{"formula": "C4Cs3Pd2Rb", "sg": "Cm, #8", "xc": "DFT-PBE", "remark": "doubtful: it includes the strain energy of another functional's geometry", "mixing energy relative to Rb2PdC2 and Cs2PdC2 in the P-3m1 structure [meV/atom]": 3.140}